First-principles data

## kuksite (Pb<sub>3</sub>Zn<sub>3</sub>(TeO<sub>6</sub>)(PO<sub>4</sub>)<sub>2</sub>)
r2SCAN results
vibrational entropy (50 K): 74 J/(mol K)
vibrational entropy (100 K): 193 J/(mol K)
vibrational entropy (200 K): 389 J/(mol K)
vibrational entropy (298 K): 543 J/(mol K)
vibrational entropy (600 K): 874 J/(mol K)
vibrational entropy (1000 K): 1150 J/(mol K)

## 1T-niobium disulphide (NbS2) (P-3m1)
PBEsol+DMFT results
electronic heat capacity coefficient γ: 5.337 mJ/(mol K²)
experiment: NbS2 (phase not stated): Sommerfeld coefficient = 10.71 mJ/(mol K²)

## SrRhPdGe<sub>2</sub> (I-4m2)
r2SCAN results
energy above hull: 43 meV/atom
cohesive energy: 4.57 eV/atom
states at Fermi level: 0.61 per eV per atom
unenhanced Sommerfeld coefficient: 7.20 mJ/(mol K²)
density: 7.56 g/cm³

## Sr<sub>2</sub>FeF<sub>7</sub> (P2<sub>1</sub>/c)
r2SCAN+U results
vibrational entropy (50 K): 18 J/(mol K)
vibrational entropy (100 K): 67 J/(mol K)
vibrational entropy (200 K): 171 J/(mol K)
vibrational entropy (298 K): 252 J/(mol K)
vibrational entropy (600 K): 413 J/(mol K)
vibrational entropy (1000 K): 538 J/(mol K)

## Y<sub>2</sub>AuZn<sub>4</sub>Ga<sub>3</sub> (P-4m2)
r2SCAN results
energy above hull: 35 meV/atom
cohesive energy: 3.13 eV/atom
states at Fermi level: 0.31 per eV per atom
unenhanced Sommerfeld coefficient: 7.2 mJ/(mol K²)
density: 7.71 g/cm³
formation energy with spin-orbit coupling: -0.524 eV/atom

## ScFeC2 (P4/nmm)
r2SCAN results
isochoric heat capacity (50 K): 5.6 J/(mol K)
isochoric heat capacity (100 K): 25.6 J/(mol K)
isochoric heat capacity (200 K): 58.4 J/(mol K)
isochoric heat capacity (298 K): 74.0 J/(mol K)
isochoric heat capacity (600 K): 90.4 J/(mol K)
isochoric heat capacity (1000 K): 96.0 J/(mol K)

## HfAl4C4 (P-3m1)
r2SCAN results
volume at 300 K: 11.79 Å³/atom
density at 300 K: 5.23 g/cm³
static bulk modulus: 188 GPa
bulk modulus at 0 K: 183 GPa
bulk modulus at 300 K: 181 GPa
heat capacity at constant pressure at 300 K: 156.6 J/(mol K)

## CoFeCrO4 (Imma)
r2SCAN+U results
vibrational entropy (50 K): 3.5 J/(mol K)
vibrational entropy (100 K): 19.6 J/(mol K)
vibrational entropy (200 K): 68.6 J/(mol K)
vibrational entropy (298 K): 114.8 J/(mol K)
vibrational entropy (600 K): 219.1 J/(mol K)
vibrational entropy (1000 K): 303.8 J/(mol K)

## LaRhIn (P-62m)
r2SCAN, harmonic results
ratio of the lowest phonon gap's upper edge to its lower (1 if there is no gap) by r2SCAN: 1.07
zero-point energy by r2SCAN: 17.8 meV per atom
vibrational entropy at 298 K by r2SCAN: 138.3 J/(mol K)

## Y<sub>3</sub>Mg<sub>2</sub>Zn<sub>2</sub> (C2/m)
r2SCAN results
energy above hull: 58 meV/atom
cohesive energy: 2.90 eV/atom
states at Fermi level: 0.81 per eV per atom
unenhanced Sommerfeld coefficient: 13.44 mJ/(mol K²)
density: 4.41 g/cm³

## Sc<sub>3</sub>Fe<sub>7</sub>B<sub>2</sub> (R-3m)
r2SCAN results
energy above hull: 49 meV/atom
cohesive energy: 5.02 eV/atom
states at Fermi level: 0.37 per eV per atom
unenhanced Sommerfeld coefficient: 10.4 mJ/(mol K²)
density: 5.96 g/cm³

## Ba5PBr5 (C2/m)
r2SCAN+rVV10 results
energy above hull: 56 meV/atom
cohesive energy: 4.03 eV/atom
states at Fermi level: 0.41 per eV per atom
unenhanced Sommerfeld coefficient: 10.8 mJ/(mol K²)
density: 4.46 g/cm³